Computed values

At the r2SCAN+U level, Ba(VO)2(AsO4)2 (space group Cc) shows a magnetic moment per formula unit of 0.00 μB.
At the r²SCAN level, tetragonal MnGa2S4 (manganese gallium sulfide) (space group P-42m) shows a magnetic moment of 0.00 μB/formula unit.
According to GGA-PBE, Cs3MgInSn3 (space group Pmn21) has a magnetic moment of 0.00 μB/formula unit.
According to MVS, Ni2MnCu (space group C2/c) (remark: not the ground state) has a total magnetization per formula unit of 5.07 μB.
At the r²SCAN level, HBO2 (space group C2) shows a total spin moment of 0.00 μB/formula unit.
At the AM05 level, tetragonal Sc-Cr-Pt compound Sc2CrPt9 (space group P4/mmm) (remark: another spin order may be lower) shows a magnetic moment of 2.38 μB/formula unit.
According to r²SCAN, monoclinic AgMgGe2O6 (space group C2/c) has a total spin moment of 0.00 μB/formula unit.
According to r2SCANh, triclinic Be8Cd8Sn16SbP31 (space group P1) has a magnetic moment per formula unit of 0.00 μB.
According to HSE, luzonite-type In3GaAs4 (space group P-43m) has a magnetic moment per formula unit of 0.00 μB.
At the r²SCAN level, monoclinic NaLuHg2O4 (sodium lutetium mercury oxide) (space group C2/m) shows a total spin moment of 0.00 μB per formula unit.
According to r²SCAN, rhombohedral BaVF6 (barium vanadium fluoride) (space group R-3m) (remark: another spin order may be lower) has a total spin moment of 1.00 μB/formula unit.
At the rMS-RPBEl level, cubic Ti-Ta-Mn-Ir compound TiTaMnIr (space group F-43m) shows a net magnetic moment of 0.00 μB per formula unit.
At the r2SCAN+rVV10 level, triclinic C32H34N4O2 (space group P-1) shows a total magnetization per formula unit of 0.00 μB.
According to PBEsol+SOC, tetragonal Rh2CoSb (rhodium cobalt antimonide) (space group I4/mmm) has a magnetic moment per formula unit of 2.01 μB.
At the r²SCAN level, tetragonal NiPdS2 (nickel palladium sulfide) (space group P-4m2) shows a net moment of 0.00 μB/formula unit.
According to LAK, cubic MoCu3S4 (molybdenum copper sulfide) (space group P-43m) has a total spin moment per formula unit of 1.00 μB.
According to HSE, monoclinic LiYO2 has a net moment of 0.00 μB/formula unit.
At the r²SCAN level, cubic LuCoTe (lutetium cobalt telluride) (space group F-43m) shows a magnetic moment of 0.00 μB per formula unit.
According to optB88-vdW, orthorhombic GeBrCl (space group Pmn2_1) has a magnetic moment of 0.00 μB/formula unit.
According to r²SCAN, orthorhombic Sr3CaSb2O (space group Immm) has a total spin moment per formula unit of 0.00 μB.
At the r2SCAN+U level, rhombohedral CsNaFe2O4 (cesium sodium iron oxide) (space group R-3) shows a net moment of 0.00 μB/formula unit.
According to GGA-PBE, cubic CsRbSe (cesium rubidium selenide) (space group F-43m) has a total magnetic moment of 0.00 μB/formula unit.
According to r²SCAN, monoclinic Ni-Pt-Zn compound NiPtZn (space group C2/m) has a total magnetization per formula unit of 0.62 μB.
According to GGA-PBEsol, monoclinic WTiV2O8 (tungsten titanium vanadium oxide) (space group P2/m) (remark: another spin order may be lower) has a total magnetic moment of 3.38 μB/formula unit.